Computed values

PET-OMat-S (machine-learned potential) predicts that Ba₃Mn₂S₆ (I4/mmm) has a bulk modulus of 48 GPa. PBE+D3 predicts that face-centered cubic strontium has a bulk modulus of 12 GPa. Measurements on it find a bulk modulus of 11.6 GPa (300 K). GGA-PBEsol predicts that AlHfTa (P6₃/mmc) (constrained to the HfZrAl lattice) has a bulk modulus of 103 GPa. r²SCAN predicts that Al₃GaN₄ (Pm) has a bulk modulus of 208 GPa. r²SCAN predicts that LiMgAl2 (I4/mmm) has a bulk modulus of 54 GPa. r2SCAN+rVV10 predicts that C14H20N6O8S2Zn (P-1) has a bulk modulus of 19 GPa. r2SCAN+D3(BJ) predicts that Ag₂Cl₆Ir (R-3) has a bulk modulus of 23 GPa. r2SCAN+U predicts that BCrMgO₄ (Pnma) has a bulk modulus of 175 GPa. r²SCAN gives Mg₁₂Ni₅O₂₁Ti₂ (C2) a bulk modulus of 167 GPa. r²SCAN predicts that Au₂Sn₂Sr₃ (C2/m) has a bulk modulus of 42 GPa. r²SCAN predicts that BeHgS₂ (I-42d) has a bulk modulus of 76 GPa. r²SCAN predicts that Ti2Ru3As2 (R3m) has a bulk modulus of 208 GPa.